Computed values

## ZnMgBr₄ in C2/m, No. 12
PBE+D3(BJ) results
conventional cell volume: 309.5 Å³
number of formula units Z: 2

## L12 Pd₃Fe in Pm3̄m, No. 221
r2SCAN+D3 results
unit-cell volume (Z = 1): 56.64 Å³

## MoNbS₄ in P6̄m2, No. 187
GFN1-xTB (tight binding) results
cell volume V: 102.2 Å³
number of atoms in the cell: 6
volume per atom: 17.04 Å³

## MgSnPbSe₃ in C2, No. 5
r2SCAN meta-GGA results
volume of the conventional unit cell (12 atoms): 312.4 Å³
volume per atom: 26.04 Å³

## Au2Ni2SnSb in I4mm
r2SCAN meta-GGA results
cell volume (12 atoms): 210.7 Å³

## HgK₂Te₂ in I4/mmm, No. 139
r2SCAN+rVV10 results
unit cell volume: 445.3 Å³
number of formula units Z: 2

## IrTiSi₂ in Pmc2₁, No. 26
MACE-MPA-0 (machine-learned potential) results
unit cell volume (8 atoms): 111.6 Å³

## Ir₄CrV₃Mn₈ in Pm3̄m, No. 221
GGA-PBEsol results
remark: doubtful
unit cell volume (16 atoms): 204.3 Å³